Simulation summary

We ran GGA-PBEsol on AgCuZn<sub>4</sub> (space group P4/mmm) and found that its cell volume is 98.08 Å³ and its number of formula units Z is 1.